Sc2CF (R-3m); DFT (PBEsol); volume of the conventional unit cell (hexagonal axes) 152.3 Å³; number of atoms in the cell 12
Co3ZnGa2 (P4/mmm); SevenNet-0 (machine-learned potential); volume of the conventional unit cell 71.56 Å³; number of formula units Z 1; volume per atom 11.93 Å³
B5P2AsBi2 (P1); PET-MAD-S 1.6 (machine-learned potential); volume of the conventional unit cell 150.4 Å³; number of atoms in the cell 10
α-Li3N; r²SCAN0; volume of the conventional unit cell (Z = 1) 42.68 Å³
BaP2N4 (P6322); DFT (PBE); volume of the conventional unit cell (Z = 2) 188.4 Å³
PtNi4 (I4/mmm); r²SCAN+rVV10; volume of the conventional unit cell 115.3 Å³; number of formula units Z 2
YCuS2 (P21/c); DFT (PBE); volume of the conventional unit cell 300.0 Å³; number of atoms in the cell 16
Mn2CoNi (Pmmm); DFT (PBEsol) (remark: not the ground state); volume of the conventional unit cell (Z = 1) 41.09 Å³
Co2Pt2NiAl5 (Amm2); SevenNet-0 (machine-learned potential) (remark: doubtful: it relaxed to a cell whose proportions differ from the given one's by over 8%); volume of the conventional unit cell (20 atoms) 260.9 Å³
RuNiCu (P3m1); SevenNet-0 (machine-learned potential); volume of the conventional unit cell (3 atoms) 36.94 Å³
As3Te4 (R-3m); vdW-DF-cx; volume of the conventional unit cell (hexagonal axes) 556.7 Å³; number of atoms in the cell 21
Al2SnO4 (Ama2); r²SCAN+rVV10; volume of the conventional unit cell 387.0 Å³; number of atoms in the cell 28
NaBiF4 (R-3m); SevenNet-0 (machine-learned potential); volume of the conventional unit cell (hexagonal axes, Z = 3) 280.7 Å³
Zn5Al2 (P4/mbm); r2SCAN meta-GGA; volume of the conventional unit cell (Z = 2) 222.0 Å³
PtGeO3 (Cc); DFT (PBEsol); volume of the conventional unit cell 234.9 Å³; number of atoms in the cell 20
W2C (Pbcn); r2SCAN meta-GGA; volume of the conventional unit cell 149.3 Å³; number of atoms in the cell 12
Ca4As2BrI (R-3m); mBEEF; volume of the conventional unit cell (hexagonal axes) 734.6 Å³; number of formula units Z 3; volume per atom 30.61 Å³
BaSnZr2O6 (P4/mmm); DFT (PBE); volume of the conventional unit cell 149.2 Å³; number of atoms in the cell 10
ScGaC (Cmcm); r2SCAN meta-GGA; volume of the conventional unit cell (12 atoms) 166.1 Å³; volume per atom 13.84 Å³
LaAuCu4 (F-43m); r²SCAN+SOC; volume of the conventional unit cell 378.3 Å³; number of formula units Z 4
RbRh(SO4)2 (C2/m); r2SCAN meta-GGA; volume of the conventional unit cell 339.1 Å³; number of atoms in the cell 24; volume per atom 14.13 Å³
hexagonal-diamond Ge (P63/mmc); PET-MAD-S 1.6 (machine-learned potential); volume of the conventional unit cell (4 atoms) 92.13 Å³; volume per atom 23.03 Å³
Ag6AsI3 (R-3c); r²SCAN+D4; volume of the conventional unit cell (hexagonal axes) 1675 Å³; number of formula units Z 6
Ruddlesden–Popper KEuTiO4 (P4/nmm); r2SCAN meta-GGA; volume of the conventional unit cell 191.0 Å³; number of formula units Z 2